Computed values

Calculations on the (010) surface of CuAlCOCl4 [P-1] (ending in half a plane of Cl over O, from the bulk band edges) with HSE06 yield a valence band maximum below the vacuum level of 8.10 eV.
With r2SCAN, we obtain for Sr<sub>2</sub>Ni<sub>4</sub>InAs<sub>3</sub> [P-4m2] a wavelength of the dip in reflectivity of 430 nm and a reflectivity at the dip of 27 %.
Calculations on the Os(0001)–Ru-terminated RuSi(111) interface with r2SCAN+rVV10 yield a work of separation W<sub>sep</sub> of 4.15 J/m^2, an adhesion work (no more than twice the surface energy of the metal) of 4.15 J/m^2, an equilibrium contact angle of 82 degrees and an interfacial separation of 2.12 Å.
Calculations on RbSc2Cl7 [Cmmm] (+3% biaxial strain in the (001) plane) with G0W0+BSE yield an electron–hole binding energy of the lowest direct excitonic state of 0.977 eV and a BSE refractive index at 589 nm of 1.851.
Calculations on MnZn<sub>5</sub> [Cmmm] with r2SCAN yield an average energy of a set of vacancies of 0.81 eV.
Calculations on RbU(PO<sub>4</sub>)<sub>2</sub> [P-3m1] with r2SCAN+U yield a V<sub>zz</sub> at the Rb nucleus of 3.77 ×10²¹ V/m², a η of the EFG at Rb of 0.00, a Rb quadrupolar coupling constant C<sub>Q</sub> (absolute value) of 12.2 MHz, a highest NQR transition frequency for Rb of 6.08 MHz, a V<sub>zz</sub> at the P nucleus of -5.47 ×10²¹ V/m² and a η of the EFG at P of 0.00.
With r2SCAN+rVV10, we obtain for AuPCl<sub>4</sub> [P2<sub>1</sub>/c] a density of states effective mass for electrons of 1.3 mₑ, an effective density of states in the conduction band at 300 K of 3.9e+19 per cm³, a CB1–CB2 separation of 0.00 eV, an effective mass (holes) of 0.81 mₑ, a hole density-of-states effective mass of 1.9 mₑ and an effective valence band density of states (300 K) of 6.7e+19 per cm³.
Calculations on Ba<sub>3</sub>In<sub>2</sub>WO<sub>9</sub> [Immm] with r2SCAN yield an effective hole mass parallel to a of 0.44 mₑ, a m*<sub>h</sub>,∥c of 18 mₑ and an effective hole mass parallel to b of 48 mₑ.
With r2SCAN+SOC, we obtain for VCo2Pt2 [Cmcm] a V orbital moment for magnetization along the c axis of 0.000 Bohr magnetons and a vanadium orbital moment m<sub>orb</sub> for S ∥ a of 0.011 Bohr magnetons.
Calculations on MnNbO<sub>4</sub> [P-1] with r2SCAN+U yield a total magnetic moment per atom of 0.00 μB/atom.
With r2SCAN, we obtain for KCd<sub>2</sub>AcF<sub>8</sub> [I-4m2] an energy above hull (E<sub>hull</sub>) of 63 meV per atom, an E<sub>coh</sub> of 4.34 eV per atom, a mass per unit volume of 5.82 g/cm³ and a formation enthalpy with spin-orbit coupling of -3.212 eV per atom.
Calculations on a N-on-O substitution in yttrium gallium garnet (Y<sub>3</sub>Ga<sub>5</sub>O<sub>12</sub>) with r2SCAN with HSE06 band edges (remark: further charges may be stable) yield a transition level ε(3+/2+) measured from the VBM of 1.09 eV, a transition level ε(3+/2+) measured down from the CBM of 4.26 eV, a transition level ε(2+/0) measured from the VBM of 1.71 eV, a transition level ε(2+/0) measured down from the CBM of 3.64 eV, a transition level ε(0/−) measured from the VBM of 2.55 eV and a transition level ε(0/−) measured down from the CBM of 2.80 eV.